Computed values

According to r2SCAN, interstitial He in GdYO₂ (gadolinium yttrium oxide) (P6₃/mmc) has a binding energy of an extra helium atom to the host lattice of -1.25 eV, a ΔV_rel(He_i) of 3.6 Å3 and a difference in total cell magnetic moment (with minus without one interstitial He atom) of 0.06 Bohr magnetons.